First-principles data

Ca6TiO8 (Fm-3m, cubic) by HSE => magnetic moment 0.00 μB/formula unit
Y2MnFeO6 (P4/mmm, tetragonal) by GGA-PBE (remark: another spin order may be lower) => total spin moment 6.00 μB per formula unit
HfBe6B6 (R-3m, rhombohedral) by r²SCAN => magnetic moment per formula unit 0.00 μB
RbV16S4 (Cmmm, orthorhombic) by r²SCAN (remark: the magnetic order is undecided) => total magnetic moment per formula unit 0.43 μB
BeCo (Pm-3m, cubic) by GGA-PBEsol => magnetic moment 0.38 μB/formula unit
L12 Fe3Ni (Pm-3m, cubic) by GGA-PBE => magnetic moment per formula unit 8.18 μB
CsSiON (Pca2_1, orthorhombic) by r²SCAN => total spin moment per formula unit 0.00 μB
NdScCr2B8 (Amm2) by r²SCAN (remark: 4f moments left out) => magnetic moment 0.00 μB per formula unit
Cu3Sn4Se2I7 (P3m1, trigonal) by HSE06+D3 => total magnetic moment per formula unit 0.00 μB
BaCaHf2O6 (R3, rhombohedral) by HSE => magnetic moment 0.00 μB per formula unit
MnVCo6Si4 (C2/m, monoclinic) by PBEsol+SOC (remark: another spin order may be lower) => net moment per formula unit 9.17 μB
Ti4CuZn3 (P4/mmm, tetragonal) by r²SCAN => magnetic moment 0.00 μB per formula unit
Ti2NCl2 MXene by vdW-DF3-opt2 => net moment per formula unit 0.00 μB
Ba5La3S8 (R-3m, rhombohedral) by r²SCAN => net magnetic moment per formula unit 0.00 μB
RbNaPd4P4 (Pmc2_1, orthorhombic) by r²SCAN => magnetic moment per formula unit 0.00 μB
La3Zn2Ga (Cmmm, orthorhombic) by r²SCAN => total spin moment 0.00 μB per formula unit
ZrWCoSi2 (I-4m2, tetragonal) by GGA-PBEsol (remark: another spin order may be lower) => magnetic moment 1.18 μB per formula unit
U2OsAl3 (P63/mmc) by r²SCAN => magnetic moment 5.70 μB per formula unit
CoNiAg4 (P4/mmm, tetragonal) by BLYP (remark: another spin order may be lower) => magnetic moment 1.66 μB/formula unit
Ni5SnSi (P4/mmm, tetragonal) by r²SCAN => magnetic moment per formula unit 0.00 μB
CdGe2O2N2 (R-3m, rhombohedral) by HSE06+D3 => net magnetic moment 0.00 μB per formula unit
MnCo2Ni3 (C2/m, monoclinic) by GGA-PBEsol (remark: another spin order may be lower) => total spin moment 8.37 μB per formula unit
K2Y3Mn2Te8 (P-3m1, trigonal) by GGA-PBE => magnetic moment 9.0 μB/formula unit
Zr2NbIn (P4/mmm, tetragonal) by r2SCAN+rVV10 (remark: the magnetic order is undecided) => total spin moment 0.78 μB per formula unit